L10 AlTi, under +2.4% shear between [001] and [110] by r²SCAN (remark: without LO-TO splitting) -> highest optical phonon frequency at Γ 320 cm-1
Ta4TiC4As (P6_3/mmc) by r²SCAN -> volume per atom 12 Å³ per atom
Nb2Ca4O9 (P2_1/c), oxygen interstitial by r²SCAN with HSE06 band edges (remark: further charges may be stable) -> ZPL for capture of a valence-band hole (initial charge state -2) 2.48 eV, lattice relaxation energy for hole capture by the -2 charge state 1.26 eV, ⟨ħω⟩ (h⁺ capture, initial q = -2) 45 meV, lower bound on the Huang–Rhys factor S for hole capture in charge state -2 27.7, classical nonradiative hole-trapping barrier (defect charge -2 before capture) 0.30 eV, emission maximum assuming radiative hole capture by a center of charge -2 1.22 eV
WOI2Br2 (C2/m) by HSE -> calculated direct gap Eg^dir 0.42 eV, calculated band gap including spin-orbit coupling 0.14 eV, calculated smallest direct gap including spin–orbit coupling (SOC) 0.17 eV
Bi2Sr2Ba2Se (I4/mmm) by r²SCAN+rVV10 -> Sr NQCC (absolute value) 81.3 MHz, maximum strontium nuclear quadrupole resonance (NQR) frequency 13.5 MHz, principal component of the electric field gradient at the bismuth site -24.8 ×10²¹ V/m², electric field gradient asymmetry η at the bismuth nucleus 0.00, Bi NQCC (absolute value) 253 MHz, maximum bismuth nuclear quadrupole resonance (NQR) frequency 42.2 MHz
AlTlK2F6 (R-3) by r²SCAN shifted to the HSE06 gap -> static index of refraction (electronic only) 1.53, electronic dielectric constant 2.33, real part of the complex refractive index at 589 nm 1.54, double refraction at long wavelengths 0.000, birefringence at 589 nm 0.001, Abbe value 47
amorphous B45Si32P23 oxide by r²SCAN+rVV10 (remark: a learned potential made the glass; the cells have voids) -> Cahill–Pohl κ_min at 300 K 0.93 W/mK, Cahill-Pohl minimum thermal conductivity at high temperature 1.0 W/mK, longitudinal sound velocity vl 4.84 km/s, shear wave velocity 2.84 km/s
rock-salt TiN (Fm-3m) by r²SCAN+rVV10 -> modulus of elasticity in shear 206 GPa, elastic modulus 503 GPa [experiment: shear modulus 210 GPa (polycrystal, 298 K), Young's modulus 450 GPa (298 K)]
As2S3 (P21/c) by HSE06+D3 -> E_form -0.2 eV atom⁻¹ [experiment: formation enthalpy -91.6 kJ/mol (orpiment, 298.15 K)]
Al2Ca3Si3O12 (Ia-3d), self-localized hole by r²SCAN -> self-trapping energy 0.77 eV, energy level above the valence band maximum 2.03 eV, lattice deformation energy 1.26 eV
Hf3RhCu2Al3 (P31m) by r²SCAN -> lattice parameter a 6.477 angstrom, unit cell dimension c 4.051 angstrom
Mn4Fe (I4/m) by DFT-LDA -> electronic DOS in a window of about ±0.4 eV centered on the Fermi energy 1.166 states/eV per atom, largest single-site spin moment (m_max) 1.752 Bohr magnetons
Nb2CSi (Pmm2) by HSE -> vt (polycrystal) 3.379 km/s, ΘD (elastic) 465.3 K
NiNa2Cl2F2 (C2/m) by r²SCAN+U -> average atomic basin volume of sodium from Bader analysis 9.0 Å³, average atomic basin volume of nickel from Bader analysis 9.7 Å³, average atomic basin volume of chlorine from Bader analysis 29.9 Å³, average atomic basin volume of fluorine from Bader analysis 15.1 Å³
YCaNaCl6 (P-31c) by r²SCAN+rVV10 -> volume per atom 27 Å³ per atom
Bi2AgSbS6 (R3) by r²SCAN+rVV10 -> principal component of the electric field gradient at the silver site 19.8 ×10²¹ V/m², electric field gradient asymmetry η at the silver nucleus 0.00, principal component of the electric field gradient at the antimony site -0.20 ×10²¹ V/m², electric field gradient asymmetry η at the antimony nucleus 0.00, Sb NQCC (absolute value) 2.64 MHz, maximum antimony nuclear quadrupole resonance (NQR) frequency 0.791 MHz
Y4SiAs2Se (I-4m2) by r²SCAN -> (ρλ)_max (worst transport axis) 84.1 ×10⁻¹⁶ Ω m²
U2MnRb2Se6 (C2/m) by r²SCAN+rVV10 -> DOS at the Fermi level (SOC included) 0.23 per eV per atom
TiO2(B) (C2/m), fluorine substituting for oxygen, Wyck. 4i, x/a = 0.13, y/b = 0, z/c = 0.5 by r²SCAN with HSE06 band edges (remark: further charges may be stable) -> no. of unpaired e⁻ (charge +1) 0.00, no. of unpaired e⁻ (charge 0) 1
Y3SmTl4S8 (R-3m) by r²SCAN+rVV10 -> energy offset between the first and second valence bands 0.70 eV
TiMn2O6(10-11) (P-31m), outermost layer O, subsurface O and Mn, from the bulk band edges by HSE -> surface ionization potential (IP) 8.4 eV
Ti6BaO13 (P-1) by r²SCAN -> electron occupation of the 5p subshell per barium atom 5.9, normalized first moment of the occupied Ba 5p projected density of states about the VBM -10.10 eV, electron occupation of the 3d subshell per titanium atom 1.9, normalized first moment of the occupied Ti 3d projected density of states about the VBM -3.04 eV, electron occupation of the 2p subshell per oxygen atom 4.9, normalized first moment of the occupied O 2p projected density of states about the VBM -2.18 eV
Ti4VRu3 (Pmmm) by r²SCAN -> Ti 3d PDOS at EF (states/eV/Ti atom) 0.50, V 3d PDOS at EF (states/eV/V atom) 0.66, Ru 4d PDOS at EF (states/eV/Ru atom) 0.14
Mn3TaGe2C2 (P3m1) by r²SCAN -> frequency of the lowest Γ-point optical mode (negative values denote imaginary frequencies) 86.09 cm-1
Ga2MgSe2Te2 (C2), under biaxial strain of +2% in the (100) plane by r²SCAN+D3(BJ) -> frequency of the lowest Γ-point optical mode (negative values denote imaginary frequencies) 63.27 cm-1, direction-averaged optical dielectric constant 6.797, directionally averaged long-wavelength refractive index 2.607
MnPbO3 (C2/c) by r²SCAN -> largest atom-resolved magnetic moment 2.42 Bohr magnetons, net magnetization 0.00 T, energy by which FM order is favored over the best competing order -57 meV per magnetic atom
MoAg2BaS4 (I222) by AM05 (remark: not the ground state) -> magnetization M 0.2 Bohr magnetons per atom
Ni2AlCu3 (P3m1) by PBEsol+DMFT -> calculated Eg 0.0 eV
Zr2Ni4GaSb (P-3m1) by HSE03+SOC -> electronic DOS in a window of about ±0.2 eV centered on the Fermi energy 0.438 states/eV per atom
AgCoNa2H6 (P-3m1) by r²SCAN shifted to the HSE06 gap -> static index of refraction (electronic only) 1.95, electronic dielectric constant 3.80, real part of the complex refractive index at 589 nm 2.03, double refraction at long wavelengths 0.331, birefringence at 589 nm 0.412, Abbe value 14
CSb3 (P-3m1) by r²SCAN+rVV10 -> volume per atom 26 Å³ per atom
ordered Cs0.5Rb0.5Mg0.5Cd0.5Sb (Pmm2), (1+1) SL by r²SCAN+rVV10 -> E_form -0.6 eV atom⁻¹